Calculated properties

[HSEsol] 4H-silicon carbide: magnetic moment = 0.00 μB/formula unit
[r2SCAN+D4] As3POS5 (P21/m): magnetic moment = 0.00 μB per formula unit
[DFT (r2SCAN)] monoclinic Mn2BO4 (P21/c) (remark: other calculations of this phase find no net moment): magnetic moment = 9.00 μB/formula unit
[DFT (r2SCAN)] LaYIn (I4mm): net magnetic moment = 0.00 μB per formula unit
[DFT (r2SCAN)] Cs3BI6 (P3): total magnetic moment = 0.00 μB/formula unit
[r2SCAN+rVV10] paramelaconite (Cu4O3): magnetic moment = 0.00 μB/formula unit
[PBE+U] monoclinic NaLiCoO2 (P21/c): magnetic moment = 0.00 μB/formula unit
[DFT (r2SCAN)] Mo2FePt9 (P4/mmm) (remark: another spin order may be lower): magnetic moment per formula unit = 7.83 μB
[DFT (r2SCAN)] cubic La3AgO5 (I4132): net magnetic moment = 0.00 μB/formula unit
[DFT (r2SCAN)] monoclinic Zn3MnVN4 (C2): total magnetic moment = 0.4 μB per formula unit
[DFT (r2SCAN)] monoclinic Na4Zn2FeCuF12 (Cm) (remark: another spin order may be lower): total magnetic moment = 5.0 μB per formula unit
[DFT (r2SCAN)] rhombohedral Ba2MnB6O12 (R-3) (remark: the magnetic order is undecided): net magnetic moment per f.u. = 5.00 μB
[DFT (r2SCAN)] tetragonal CaZr(PO4)2 (I-4m2): magnetic moment per formula unit = 0.00 μB
[r2SCAN+U] monoclinic Sn2MoO6 (Cc): net magnetic moment per f.u. = 2.00 μB
[DFT (r2SCAN)] monoclinic MnCoSb6 (C2/m) (remark: another spin order may be lower): net moment = 2.00 μB/formula unit
[DFT (r2SCAN)] trigonal CaAl2Si2 (P-3m1): total magnetic moment = 0.00 μB per formula unit
[SCAN] tetragonal MnPdNiGa (I-4m2) (remark: another spin order may be lower): magnetic moment per formula unit = 4.30 μB
[DFT (r2SCAN)] cubic LiCo2S4 (Fd-3m): magnetic moment = 0.00 μB per formula unit
[DFT (LDA)] Ti2VAu (P42/mmc): magnetic moment per formula unit = 0.00 μB
[r2SCANh] cubic CdMnIn4O8 (F-43m): net magnetic moment per f.u. = 0.00 μB
[r2SCAN+rVV10] triclinic Hf3SnO8 (P-1): total magnetic moment per formula unit = 0.00 μB
[DFT (PBEsol)] tetragonal CuZrMoO6 (P42nm) (remark: another spin order may be lower): magnetic moment per formula unit = 1.00 μB
[DFT (PBE)] monoclinic Sm2ZrN3 (C2/m) (remark: 4f moments left out): total spin moment = 0.00 μB per formula unit
[DFT (r2SCAN)] cubic Sc4CuAu3 (Im-3m): total magnetic moment per formula unit = 0.00 μB